crystal  functional  signed inversion gap at the G0W0 level (negative when bands are inverted) [eV]  classification margin from one-shot GW [eV]
tetragonal LaBiOS2  G0W0 from HSE06 with spin-orbit coupling  4.42  4.42